Calculated properties

crystal, symmetry, method, remark, result
tetragonal ordered Pt3Sn0.5Ge0.5, P4/mmm, r2SCAN, -, energy above the convex hull 72 meV/atom; cohesive energy of the solid 5.45 eV/atom; density of states at the Fermi energy 0.32 per eV per atom; bare linear specific-heat coefficient γb 3.04 mJ/(mol K²); ρ 17.93 g cm⁻³; energy of formation including the spin-orbit interaction -0.260 eV/atom
Ti3PdPtIn3, P-6, r2SCAN, -, energy above the convex hull 12 meV/atom; cohesive energy of the solid 4.43 eV/atom; density of states at the Fermi energy 0.39 per eV per atom; bare linear specific-heat coefficient γb 7.36 mJ/(mol K²); ρ 9.05 g cm⁻³; energy of formation including the spin-orbit interaction -0.547 eV/atom
ErPtSi, Pnma, r2SCAN, 4f levels left out, energy above the convex hull 8 meV/atom; density of states at the Fermi energy 0.39 per eV per atom; bare linear specific-heat coefficient γb 2.76 mJ/(mol K²); ρ 11.92 g cm⁻³; energy of formation including the spin-orbit interaction -1.293 eV/atom
tetragonal Ti2Ni2GeSb, I-42d, r2SCAN, -, energy above the convex hull 39 meV/atom; cohesive energy of the solid 4.82 eV/atom; density of states at the Fermi energy 0.55 per eV per atom; bare linear specific-heat coefficient γb 7.74 mJ/(mol K²); ρ 7.05 g cm⁻³; energy of formation including the spin-orbit interaction -0.639 eV/atom
orthorhombic HfPd6Al5, Immm, r2SCAN, -, energy above the convex hull 63 meV/atom; cohesive energy of the solid 4.91 eV/atom; density of states at the Fermi energy 0.36 per eV per atom; bare linear specific-heat coefficient γb 10.3 mJ/(mol K²); ρ 8.81 g cm⁻³; energy of formation including the spin-orbit interaction -0.832 eV/atom
tetragonal Rh4AuIn3, P4/mmm, r2SCAN, -, energy above the convex hull 24 meV/atom; cohesive energy of the solid 4.42 eV/atom; density of states at the Fermi energy 0.45 per eV per atom; bare linear specific-heat coefficient γb 8.40 mJ/(mol K²); ρ 12.19 g cm⁻³; energy of formation including the spin-orbit interaction -0.379 eV/atom
monoclinic Hf2Nb4In3C3, C2/c, r2SCAN, -, energy above the convex hull 0.0 meV/atom; cohesive energy of the solid 6.34 eV/atom; density of states at the Fermi energy 0.32 per eV per atom; bare linear specific-heat coefficient γb 9.1 mJ/(mol K²); ρ 9.43 g cm⁻³; energy of formation including the spin-orbit interaction -0.636 eV/atom
Ba2Mg3Bi4, Cmce, r2SCAN+rVV10, -, energy above the convex hull 50 meV/atom; cohesive energy of the solid 2.99 eV/atom; density of states at the Fermi energy 0.24 per eV per atom; bare linear specific-heat coefficient γb 5.13 mJ/(mol K²); ρ 7.03 g cm⁻³; energy of formation including the spin-orbit interaction -0.743 eV/atom
orthorhombic Ba2Ga3Sn, Fmmm, r2SCAN, -, energy above the convex hull 0.0 meV/atom; cohesive energy of the solid 3.29 eV/atom; density of states at the Fermi energy 0.29 per eV per atom; bare linear specific-heat coefficient γb 4.14 mJ/(mol K²); ρ 5.48 g cm⁻³; energy of formation including the spin-orbit interaction -0.650 eV/atom
tetragonal Zr4Cu3, I4/mmm, r2SCAN, -, energy above the convex hull 30 meV/atom; cohesive energy of the solid 5.04 eV/atom; density of states at the Fermi energy 0.65 per eV per atom; bare linear specific-heat coefficient γb 10.78 mJ/(mol K²); ρ 7.25 g cm⁻³
Ni15Zn4Sb, P4/mmm, r2SCAN, -, energy above the convex hull 23 meV/atom; cohesive energy of the solid 4.02 eV/atom; density of states at the Fermi energy 0.59 per eV per atom; bare linear specific-heat coefficient γb 27.6 mJ/(mol K²); ρ 9.26 g cm⁻³; energy of formation including the spin-orbit interaction -0.104 eV/atom
tetragonal BaAg2Zn4, I4/mmm, r2SCAN, -, energy above the convex hull 108 meV/atom; cohesive energy of the solid 2.07 eV/atom; density of states at the Fermi energy 0.28 per eV per atom; bare linear specific-heat coefficient γb 4.69 mJ/(mol K²); ρ 7.54 g cm⁻³
tetragonal Pd6AgBi, P4/mmm, r2SCAN, -, energy above the convex hull 9 meV/atom; cohesive energy of the solid 3.88 eV/atom; density of states at the Fermi energy 0.65 per eV per atom; bare linear specific-heat coefficient γb 12.24 mJ/(mol K²); ρ 12.16 g cm⁻³; energy of formation including the spin-orbit interaction -0.124 eV/atom
tetragonal La2Pt4CuSi3, P-4m2, r2SCAN, -, energy above the convex hull 5 meV/atom; cohesive energy of the solid 5.93 eV/atom; density of states at the Fermi energy 0.39 per eV per atom; bare linear specific-heat coefficient γb 9.1 mJ/(mol K²); ρ 10.94 g cm⁻³; energy of formation including the spin-orbit interaction -1.069 eV/atom
rhombohedral LaPd4In2Sn, R-3m, r2SCAN, -, energy above the convex hull 111 meV/atom; cohesive energy of the solid 4.19 eV/atom; density of states at the Fermi energy 0.49 per eV per atom; bare linear specific-heat coefficient γb 9.28 mJ/(mol K²); ρ 9.28 g cm⁻³; energy of formation including the spin-orbit interaction -0.636 eV/atom
tetragonal ordered TiNiCuIn0.5Ga0.5, P-4m2, r2SCAN, -, energy above the convex hull 14 meV/atom; cohesive energy of the solid 4.31 eV/atom; density of states at the Fermi energy 0.46 per eV per atom; bare linear specific-heat coefficient γb 4.28 mJ/(mol K²); ρ 8.02 g cm⁻³
Lu4PdGa12, Im-3m, r2SCAN, -, energy above the convex hull 0.0 meV/atom; cohesive energy of the solid 3.84 eV/atom; density of states at the Fermi energy 0.16 per eV per atom; bare linear specific-heat coefficient γb 6.3 mJ/(mol K²); ρ 9.02 g cm⁻³
tetragonal TiNi9As2, P4/mmm, r2SCAN, -, energy above the convex hull 52 meV/atom; cohesive energy of the solid 4.59 eV/atom; density of states at the Fermi energy 0.60 per eV per atom; bare linear specific-heat coefficient γb 16.9 mJ/(mol K²); ρ 8.92 g cm⁻³
Ti3IrTe6, R-3, r2SCAN, -, energy above the convex hull 118 meV/atom; cohesive energy of the solid 4.15 eV/atom; density of states at the Fermi energy 0.53 per eV per atom; bare linear specific-heat coefficient γb 12.5 mJ/(mol K²); ρ 7.48 g cm⁻³; energy of formation including the spin-orbit interaction -0.657 eV/atom
orthorhombic Ti6BiSb, Amm2, r2SCAN, -, energy above the convex hull 27 meV/atom; cohesive energy of the solid 4.41 eV/atom; density of states at the Fermi energy 0.66 per eV per atom; bare linear specific-heat coefficient γb 12.48 mJ/(mol K²); ρ 7.04 g cm⁻³; energy of formation including the spin-orbit interaction -0.272 eV/atom
CsCl-type HoCd, -, r2SCAN, -, energy above the convex hull 0.0 meV/atom; density of states at the Fermi energy 0.81 per eV per atom; bare linear specific-heat coefficient γb 3.82 mJ/(mol K²); ρ 9.08 g cm⁻³
monoclinic Pb2AuNpO8, C2/m, r2SCAN, -, energy above the convex hull 85 meV/atom; cohesive energy of the solid 4.48 eV/atom; density of states at the Fermi energy 0.16 per eV per atom; bare linear specific-heat coefficient γb 4.6 mJ/(mol K²); ρ 9.23 g cm⁻³; energy of formation including the spin-orbit interaction -1.445 eV/atom
monoclinic Ni3Ge4, C2/m, r2SCAN, -, energy above the convex hull 37 meV/atom; cohesive energy of the solid 4.40 eV/atom; density of states at the Fermi energy 0.41 per eV per atom; bare linear specific-heat coefficient γb 6.79 mJ/(mol K²); ρ 7.88 g cm⁻³
monoclinic La7Mg3Rh2, Cm, r2SCAN, -, energy above the convex hull 8 meV/atom; cohesive energy of the solid 4.01 eV/atom; density of states at the Fermi energy 0.88 per eV per atom; bare linear specific-heat coefficient γb 25.0 mJ/(mol K²); ρ 5.76 g cm⁻³